{"compound": "In2Se3", "space_group": "No. 12", "method": "r2SCAN+rVV10", "me* [m_0]": 0.54, "measured": "In2Se3 (phase not stated): electron mass = 0.24 m_e"}
{"compound": "CO2", "space_group": "No. 205", "system": "at 1 GPa", "method": "rVV10", "me* [m_0]": 0.71}
{"compound": "BaLaAgTe3", "space_group": "P21/m", "method": "r2SCAN+rVV10", "me* [m_0]": 0.51}
{"compound": "MgSnN2", "space_group": "R-3m", "method": "r2SCAN+D3(BJ)", "me* [m_0]": 0.20}
{"compound": "Sr2InSbO6", "space_group": "C2/m", "method": "DFT-PBEsol", "me* [m_0]": 0.35}
{"compound": "antifluorite Na2O", "method": "DFT-r2SCAN", "me* [m_0]": 0.38}
{"compound": "CuAlF4", "space_group": "No. 215", "system": "at 4 GPa", "method": "DFT-r2SCAN", "me* [m_0]": 0.55}
{"compound": "SrCuH3", "space_group": "No. 36", "method": "mBJ", "me* [m_0]": 0.67}